Boltzmann equation in r2SCAN+rVV10, with Li's mass set to 107.9 predicts that chalcopyrite lithium indium ditelluride (temperature: 300, mass of: Li, mass: 107.9) has a wave-like tunneling fraction of the lattice thermal conductivity at 300 K from the Boltzmann transport equation in r2SCAN with the mass of one element altered of 3.00 %, a four-phonon contribution to the total scattering rate of heat-carrying phonons at 300 K with one element's mass modified (BTE, r2SCAN) of 20.0 %, a phonon MFP at 50% κL accumulation at 300 K from the r2SCAN BTE with the atomic mass of one element modified of 71.1 nm, a lattice thermal conductivity along the a axis at 300 K from the Boltzmann transport equation in r2SCAN with the atomic mass of one element changed of 2.32 W m⁻¹ K⁻¹, a κL along b at 300 K (r2SCAN, phonon BTE, modified mass for one element) of 2.32 W m⁻¹ K⁻¹ and a phonon thermal conductivity in the c direction at 300 K from the BTE with r2SCAN force constants and one element assigned a different mass of 2.98 W m⁻¹ K⁻¹.